According to PBEsol+DMFT, the (100) facet of Ge1 Mo1 Zr1 (space group No. 62) (3.5 Å film) has a γ of 8.937 mJ/(mol K²).

At the r2SCAN level, Ag2 Li1 Np1 Se4 (space group No. 10) shows an energy above hull (E_hull) of 89 meV per atom, a cohesive energy per atom of 3.59 eV/atom, a DOS(E_F) of 0.36 per eV per atom, a Sommerfeld constant without mass enhancement of 6.72 mJ/(mol K²), a ρ of 7.15 g/cc and a formation enthalpy with spin-orbit coupling of -0.863 eV/atom.

At the r2SCAN level, Hf4 N1 Se5 (space group No. 12) shows an energy above hull (E_hull) of 106 meV per atom, a cohesive energy per atom of 5.76 eV/atom, a DOS(E_F) of 0.27 per eV per atom, a Sommerfeld constant without mass enhancement of 6.3 mJ/(mol K²), a ρ of 9.06 g/cc and a formation enthalpy with spin-orbit coupling of -1.473 eV/atom.

According to PBEsol+DMFT, the (11-20) facet of Co1 Cu1 Sn4 (space group No. 166) (4.4 Å film) has a γ of 13.542 mJ/(mol K²).

According to r2SCAN, harmonic, Ba1 Mo2 O12 P2 (space group No. 14) (element: Ba) has a first phonon band gap edge ratio from r2SCAN (upper/lower, 1 when there is no gap) of 1.08, a r2SCAN zero-point vibrational energy of 85.9 meV per atom, an entropy of lattice vibrations at 298 K at the r2SCAN level of 309 J/(mol K), a Ba phonon band center from r2SCAN of 85 cm^-1, a mean force constant of Ba (r2SCAN) of 76 N/m and a one-dimensional root-mean-square displacement of barium at 0 K from r2SCAN of 0.0416 Å.

At the PBEsol+DMFT level, Al4 Nb1 Ta1 (space group No. 216) shows a γ of 9.018 mJ/(mol K²).

In the lab, PdS2 (Pbca) shows a standard entropy of 80 J/(mol K) (298 K). At the r2SCAN+rVV10 level, PdS2 (space group C2/m) shows a S_vib at 50 K of 9.3 J/(mol K), a S_vib at 100 K of 26.7 J/(mol K), a S_vib at 200 K of 59.7 J/(mol K), a S_vib at 298 K of 84.9 J/(mol K), a S_vib at 600 K of 133.8 J/(mol K) and a S_vib at 1000 K of 171.3 J/(mol K).

According to r2SCAN, Sc4SnN3 (space group P63/mmc) has an energy above hull (E_hull) of 4 meV per atom, a cohesive energy per atom of 6.02 eV/atom, a DOS(E_F) of 0.17 per eV per atom, a Sommerfeld constant without mass enhancement of 3.20 mJ/(mol K²), a ρ of 5.02 g/cc and a formation enthalpy with spin-orbit coupling of -1.805 eV/atom.

According to r2SCAN+rVV10, amorphous Zr55Ti25Hf20 oxide (remark: a learned potential made the glass) has a vibrational entropy at 300 K of 2.23 k_B per atom and a zero-point energy of 69.9 meV per atom.

At the r2SCAN, harmonic, at constant volume level, C6 Pb1 Si2 Ti9 (space group No. 164) shows a r2SCAN harmonic phonon heat capacity at 298 K of 338 J/(mol K).

At the r2SCAN level, Sc2Hf2N3 (space group C2/m) shows an energy above hull (E_hull) of 71 meV per atom, a cohesive energy per atom of 6.82 eV/atom, a DOS(E_F) of 0.28 per eV per atom, a Sommerfeld constant without mass enhancement of 4.55 mJ/(mol K²), a ρ of 8.77 g/cc and a formation enthalpy with spin-orbit coupling of -1.792 eV/atom.

According to r2SCAN, V14WRu (space group Cmmm) has an energy above hull (E_hull) of 12 meV per atom, a cohesive energy per atom of 5.08 eV/atom, a DOS(E_F) of 1.23 per eV per atom, a Sommerfeld constant without mass enhancement of 46.4 mJ/(mol K²), a ρ of 7.73 g/cc and a formation enthalpy with spin-orbit coupling of -0.100 eV/atom.